Computed values

GaPt5 (space group #2) by PET-OMat-S (machine-learned potential) → cell volume V 92.69 Å³, number of atoms in the cell 6
Al5RuCuCo2Pt (space group #8) by PBEsol → cell volume V 275.6 Å³, number of atoms in the cell 20
PtZnLa2O6 (space group #14) by r²SCAN → cell volume V (20 atoms) 253.5 Å³
C7Si5 (space group #156) by SevenNet-l3i5 (machine-learned potential) → cell volume V 115.4 Å³, number of formula units Z 1, volume per atom 9.618 Å³
ZnHg4CdSe3Te3 (space group #8) by r²SCAN → cell volume V (Z = 2) 750.0 Å³
CsRb4Zn3F12 (space group Im-3m) by r²SCAN → cell volume V 676.8 Å³, number of formula units Z 2
WSe3 (space group #57) by HSE12 → cell volume V (Z = 4) 741.6 Å³
CuV2Ti (space group #99) by MS-B86bl → cell volume V 55.36 Å³, number of atoms in the cell 4
Sc2CF2 (space group #166) by r²SCAN+D3(BJ) → cell volume V (hexagonal axes) 194.6 Å³, number of formula units Z 3
Ba2ZnTeO6 (space group R-3m) by HSE06 → cell volume V (hexagonal axes) 845.4 Å³, number of atoms in the cell 60, volume per atom 14.09 Å³
Fe3Sc2Si (space group #194) by r²SCAN (remark: doubtful) → cell volume V 174.6 Å³, number of atoms in the cell 12, volume per atom 14.55 Å³
ordered Sn0.25Ge0.375Si0.375 (space group #156) by PBE → cell volume V 203.2 Å³, number of atoms in the cell 8
MgBi2 (space group P4/nmm) by r²SCAN+rVV10 → cell volume V 183.5 Å³, number of atoms in the cell 6
HfSr2Te4 (space group #55) by PBEsol → cell volume V (Z = 2) 470.6 Å³
LaThAl3 (space group Cmcm) by r²SCAN → cell volume V (Z = 4) 519.4 Å³
IrHfSi (space group #62) by PBE → cell volume V (Z = 4) 191.3 Å³